PaAl2 [R-3m] was studied in PBE, where its density ρ equals 7.82 g/cm^3, its decomposition energy ΔEd (compound minus competing phases) equals 231 meV atom⁻¹, its cohesive energy per atom equals 4.69 eV atom⁻¹ and its density of states at the Fermi level equals 1.21 per eV per atom.
Within r2SCAN+D4, (C4H6ON3)(HSO4) [Cc] is found to have a density ρ of 1.84 g/cm^3 and a decomposition energy ΔEd (compound minus competing phases) of 96 meV atom⁻¹.
Within r²SCAN, Pd3Hg3Pb4 [Im-3m] is found to have a density ρ of 12.36 g/cm^3, a decomposition energy ΔEd (compound minus competing phases) of 11 meV atom⁻¹, a cohesive energy per atom of 2.68 eV atom⁻¹ and a density of states at the Fermi level of 0.31 per eV per atom.
PaCl4F [I4/m] was studied in r2SCAN+rVV10, where its density ρ equals 3.91 g/cm^3, its decomposition energy ΔEd (compound minus competing phases) equals 17 meV atom⁻¹ and its cohesive energy per atom equals 4.68 eV atom⁻¹.
K3NaFeCl6 [C2/m] was studied in r2SCAN+U+rVV10, where its density ρ equals 1.54 g/cm^3 and its decomposition energy ΔEd (compound minus competing phases) equals 125 meV atom⁻¹. Measurements on K3NaFeCl6 (rinneite, R-3c) find a density of 2.3 g/cm³.
Within r²SCAN, Th3Fe4Ge4 [I4/mmm] is found to have a density ρ of 9.42 g/cm^3, a decomposition energy ΔEd (compound minus competing phases) of 114 meV atom⁻¹, a cohesive energy per atom of 5.14 eV atom⁻¹ and a density of states at the Fermi level of 0.46 per eV per atom.
Within r2SCAN+rVV10, LaY3P4 [Cmmm] is found to have a density ρ of 4.58 g/cm^3, a decomposition energy ΔEd (compound minus competing phases) of 21 meV atom⁻¹, a cohesive energy per atom of 5.78 eV atom⁻¹ and a density of states at the Fermi level of 0.07 per eV per atom.
Within r2SCAN+rVV10, BeHF [P-4] is found to have a density ρ of 1.68 g/cm^3, a decomposition energy ΔEd (compound minus competing phases) of 32 meV atom⁻¹ and a cohesive energy per atom of 4.15 eV atom⁻¹.
SeOBr2 [Pmn21] was studied in r2SCAN+D4, where its density ρ equals 3.85 g/cm^3 and its decomposition energy ΔEd (compound minus competing phases) equals 19 meV atom⁻¹. Experiment gives SeOBr2 (phase not stated) a density of 3.38 g/cm³ (298 K).
Within r²SCAN, CuCo2(CN)3 [Cmc21] is found to have a density ρ of 4.20 g/cm^3, a decomposition energy ΔEd (compound minus competing phases) of 442 meV atom⁻¹, a cohesive energy per atom of 5.18 eV atom⁻¹ and a density of states at the Fermi level of 0.04 per eV per atom.
KLuS2 [R-3m] was studied in r²SCAN, where its density ρ equals 4.68 g/cm^3 and its cohesive energy per atom equals 4.91 eV atom⁻¹.
UTiTe3 [Cmcm] was studied in PBE, where its density ρ equals 7.96 g/cm^3, its cohesive energy per atom equals 4.40 eV atom⁻¹ and its density of states at the Fermi level equals 1.408 per eV per atom.
Sc5S6 [C2/m] was studied in r2SCAN+rVV10, where its density ρ equals 3.34 g/cm^3, its cohesive energy per atom equals 5.84 eV atom⁻¹ and its density of states at the Fermi level equals 0.422 per eV per atom.
Within r2SCAN+rVV10, HgZnCr2O8 [C2/m] is found to have a density ρ of 5.26 g/cm^3, a decomposition energy ΔEd (compound minus competing phases) of 1 meV atom⁻¹ and a cohesive energy per atom of 4.31 eV atom⁻¹.
Within r²SCAN, HgF2 [Pnma] is found to have a density ρ of 9.83 g/cm^3, a decomposition energy ΔEd (compound minus competing phases) of 82 meV atom⁻¹ and a cohesive energy per atom of 2.27 eV atom⁻¹. Experiment gives HgF2 (Fm-3m) a cohesive energy of 2.25 eV per atom (heats of formation).
Ta2CSb2 [P-3m1] was studied in r2SCAN+rVV10, where its density ρ equals 10.74 g/cm^3, its decomposition energy ΔEd (compound minus competing phases) equals 84 meV atom⁻¹, its cohesive energy per atom equals 6.34 eV atom⁻¹ and its density of states at the Fermi level equals 0.42 per eV per atom.
Within r²SCAN, Rh3Pb4Sn3 [Im-3m] is found to have a density ρ of 10.97 g/cm^3, a decomposition energy ΔEd (compound minus competing phases) of 129 meV atom⁻¹, a cohesive energy per atom of 3.90 eV atom⁻¹ and a density of states at the Fermi level of 0.46 per eV per atom.
Within PBE, Hf3N4 [Fd-3m] is found to have a density ρ of 10.47 g/cm^3, a decomposition energy ΔEd (compound minus competing phases) of 12 meV atom⁻¹ and a cohesive energy per atom of 7.34 eV atom⁻¹. In experiments on Hf3N4 (cubic (c-Hf3N4), I-43d), the density is 13.06 g/cm³.
Y2MgTe2Br4 [C2/m] was studied in r²SCAN, where its density ρ equals 4.20 g/cm^3, its decomposition energy ΔEd (compound minus competing phases) equals 41 meV atom⁻¹ and its cohesive energy per atom equals 4.00 eV atom⁻¹.
VTeI [F-43m] was studied in r²SCAN, where its density ρ equals 5.69 g/cm^3, its decomposition energy ΔEd (compound minus competing phases) equals 91 meV atom⁻¹ and its cohesive energy per atom equals 3.35 eV atom⁻¹.
CsZn4P3 [P4/mmm] was studied in r²SCAN, where its density ρ equals 4.72 g/cm^3, its decomposition energy ΔEd (compound minus competing phases) equals -46 meV atom⁻¹ and its cohesive energy per atom equals 2.51 eV atom⁻¹.
Within r2SCAN+rVV10, Sr[B(OH)4]2 [P4/nnc] is found to have a density ρ of 2.33 g/cm^3, a decomposition energy ΔEd (compound minus competing phases) of 88 meV atom⁻¹ and a cohesive energy per atom of 4.64 eV atom⁻¹. Experimentally, Sr(B(OH)4)2 (monoclinic) has a density of 2.61 g/cm³ (direct density measurement).
Cu2Ga2Se3S [C2] was studied in r2SCAN+rVV10, where its density ρ equals 5.37 g/cm^3, its decomposition energy ΔEd (compound minus competing phases) equals 4 meV atom⁻¹ and its cohesive energy per atom equals 3.78 eV atom⁻¹.
Within r²SCAN, hcp Li is found to have a density ρ of 0.55 g/cm^3, a decomposition energy ΔEd (compound minus competing phases) of -1 meV atom⁻¹, a cohesive energy per atom of 1.58 eV atom⁻¹ and a density of states at the Fermi level of 0.46 per eV per atom. When it is measured, the density is 0.544 g/cm³ (hcp, 78 K, X-ray diffraction). When Li (Im-3m) is measured, the cohesive energy is 1.65 eV per atom (0 K).